r2SCAN meta-GGA gives NNb3Pt2 (space group P4_132, no. 213) an energy above the convex hull of 20 meV per atom, a cohesive energy of the solid of 6.81 eV per atom, a DOS at EF of 0.68 per eV per atom, a band-structure Sommerfeld coefficient γ_band of 9.66 mJ/(mol K²), a calculated density of 13.07 g/cc and a ΔHf (incl. SOC) of -0.901 eV per atom.
r2SCAN meta-GGA predicts that MgRhIn4 (space group Pmma) has an energy above the convex hull of 25 meV per atom, a cohesive energy of the solid of 3.08 eV per atom, a DOS at EF of 0.30 per eV per atom, a band-structure Sommerfeld coefficient γ_band of 4.26 mJ/(mol K²) and a calculated density of 7.35 g/cc.
r2SCAN+rVV10 gives Mo2S2SeTe (space group P3m1, no. 156) an energy above the convex hull of 56 meV per atom, a cohesive energy of the solid of 4.60 eV per atom, a DOS at EF of 0.07 per eV per atom, a band-structure Sommerfeld coefficient γ_band of 0.96 mJ/(mol K²), a calculated density of 6.27 g/cc and a ΔHf (incl. SOC) of -0.701 eV per atom.
r2SCAN meta-GGA predicts that CMn3Nb3 (space group I4_1md, no. 109) has a cohesive energy of the solid of 5.50 eV per atom, a DOS at EF of 0.46 per eV per atom, a band-structure Sommerfeld coefficient γ_band of 7.56 mJ/(mol K²) and a calculated density of 7.54 g/cc.
r2SCAN+rVV10 predicts that GeI2La2 (space group R-3m, no. 166) has a constant-volume heat capacity at 50 K of 68.0 J/(mol K), a constant-volume heat capacity at 100 K of 104.0 J/(mol K), a constant-volume heat capacity at 200 K of 119.0 J/(mol K), a constant-volume heat capacity at 298 K of 122.0 J/(mol K), a constant-volume heat capacity at 600 K of 124.0 J/(mol K) and a constant-volume heat capacity at 1000 K of 124.5 J/(mol K).
PBEsol+DMFT predicts that TaHfVN3 (space group P-6) has an electronic specific heat coefficient of 5.208 mJ/(mol K²).
PBEsol+DMFT gives Fe5W3 (space group R32) an electronic specific heat coefficient of 76.200 mJ/(mol K²).
r2SCAN meta-GGA gives Pd8Ti2V (space group C2/m, no. 12) an energy above the convex hull of 82 meV per atom, a cohesive energy of the solid of 4.74 eV per atom, a DOS at EF of 0.57 per eV per atom, a band-structure Sommerfeld coefficient γ_band of 14.7 mJ/(mol K²) and a calculated density of 10.09 g/cc.
r2SCAN meta-GGA predicts that GdIrK2O6 (space group Fm-3m, no. 225) has an energy above the convex hull of 0.0 meV per atom, a cohesive energy of the solid of 4.84 eV per atom, a DOS at EF of 0.45 per eV per atom, a band-structure Sommerfeld coefficient γ_band of 10.6 mJ/(mol K²), a calculated density of 6.08 g/cc and a ΔHf (incl. SOC) of -1.866 eV per atom.
r2SCAN meta-GGA predicts that CaAuSi (space group C2/m) has an energy above the convex hull of 45 meV per atom, a cohesive energy of the solid of 4.09 eV per atom, a DOS at EF of 0.34 per eV per atom, a band-structure Sommerfeld coefficient γ_band of 2.40 mJ/(mol K²), a calculated density of 7.24 g/cc and a ΔHf (incl. SOC) of -0.718 eV per atom.
r2SCAN meta-GGA gives Al7GaO12 (space group R-3, no. 148) a constant-volume heat capacity at 50 K of 8 J/(mol K), a constant-volume heat capacity at 100 K of 60 J/(mol K), a constant-volume heat capacity at 200 K of 214 J/(mol K), a constant-volume heat capacity at 298 K of 320 J/(mol K), a constant-volume heat capacity at 600 K of 442 J/(mol K) and a constant-volume heat capacity at 1000 K of 476 J/(mol K).
r2SCAN+U predicts that BaMnB2O5 (space group P21/c) has a S_vib at 50 K of 13.5 J/(mol K), a S_vib at 100 K of 47.7 J/(mol K), a S_vib at 200 K of 114.3 J/(mol K), a S_vib at 298 K of 166.5 J/(mol K), a S_vib at 600 K of 286.2 J/(mol K) and a S_vib at 1000 K of 388.8 J/(mol K).